Calculated properties

HSE06 gives In on Sn's site in Al2Sn(BO3)2F2 (I41/amd) a (0/+1) donor level above the valence band of 0.72 eV, a (0/+1) donor level below the conduction band of 4.61 eV, a (-1/0) acceptor level above the valence band of 2.36 eV and a (-1/0) acceptor level below the conduction band of 2.97 eV.
r²SCAN+rVV10 predicts that CaGa2Br6 (R3, #146) has an atomic volume of 32 A^3/atom.
r2SCAN gives Y2Pt4AgGa3 (P-4m2, #115) a 4d orbital population per Y atom (occupied states) of 1.9, a barycentre of the filled part of the Y 4d band referenced to the Fermi energy of -2.96 eV, a 5d orbital population per Pt atom (occupied states) of 9.0, a barycentre of the filled part of the Pt 5d band referenced to the Fermi energy of -3.67 eV, a 4d orbital population per Ag atom (occupied states) of 9.7 and a barycentre of the filled part of the Ag 4d band referenced to the Fermi energy of -5.11 eV.
r²SCAN+rVV10 with HSE06 band edges gives Pbam Ru5Si3(110) deposited on P-4m2 InGaSb2(100) [zincblende (110)] (remark: this method failed a lab check: a barrier's change between two metals on one substrate) an n-SBH of 0.19 eV and a p-SBH of -0.08 eV.
r2SCAN gives Li4(BH4)(NH2)3 (I2_13, #199) a maximum longitudinal piezoelectric coefficient e33* of 0.04 C m⁻², a largest longitudinal piezoelectric modulus d of 1.4 pC/N, a magnitude of the hydrostatic piezoelectric coefficient dh of 0.0 pC/N, a maximum thickness-mode electromechanical coupling coefficient k_t² of 0.1 %, a highest electromechanical coupling k² in the thickness-shear mode of 0.2 % and a maximum e31,f of 0.04 C m⁻².
r2SCAN predicts that LaY5Al4 (P4/mmm, #123) has an elastic constant C11 of 79.1 GPa, an elastic constant C12 of 34.7 GPa, an elastic constant C13 of 41.5 GPa, an elastic constant C33 of 65.1 GPa, an elastic constant C44 of 51.7 GPa and an elastic constant C66 of 53.6 GPa.
r²SCAN + spin-orbit coupling predicts that electrons in Hf2TiPd4As4 (Pm) (remark: The undoped crystal's own electrons and holes change the coefficient by 10 μV/K or more up to 10²⁰ per cm³ at 300 K, up to 10²¹ at 600 K and up to 10²¹ at 900 K, and the second set's often at heavier doping and lower temperature too. Those values, of which some even have their sign reversed, hang on the overlap, and on giving electrons and holes the same relaxation time. r2SCAN can close a real gap. HSE06 gives these bands no gap) has a S (600 K, doping 1e+18 cm⁻³) of 20 uV/K, a S (600 K, doping 1e+19 cm⁻³) of 19 uV/K, a S (600 K, doping 1e+20 cm⁻³) of 6 uV/K and a S (600 K, doping 1e+21 cm⁻³) of -51 uV/K.
r2SCAN gives YPdGa (Pnma) a superconducting gap Δ of 0.15 meV, a relative width of the superconducting gap distribution of 32 %, a London penetration depth λL of 64 nm, a coherence length of 410 nm, an electronic heat capacity coefficient renormalised by electron-phonon coupling of 5.9 mJ/(K² mol of formula units) and a N_↑(EF) + N_↓(EF) of 0.54 per eV per atom.
HSE06+D3 gives InCl3 (C2/m) a calculated band gap of 5.0 eV.
AM05 predicts that MgCdTe2 (P-4m2) (+2.4% biaxial strain in the (001) plane, other dimensions held) has an E_strain of 9.146 meV/atom and a ⟨σ∥⟩ (tension positive) of 1.715 GPa.
PBEsol predicts that a Ga3N2P(100) slab (C2, #5) (10.1 Å slab) has a surface electron affinity of 4.4 eV.
r²SCAN with HSE06 band edges gives Y-site Mg in SrY2O4 (Fd-3m, #227) a ZPL position for electron capture by a center of charge 0 of 4.11 eV, a relaxation energy for electron capture in charge state 0 of 1.25 eV, a mean phonon energy ħω for electron capture at q = 0 of 49 meV, a lower bound to the Huang-Rhys S factor for electron capture at a centre in charge state 0 of 25.5, a classical electron capture barrier ΔEb (initial charge 0) of 1.63 eV and a luminescence peak if a centre of charge 0 captures an electron radiatively of 2.86 eV.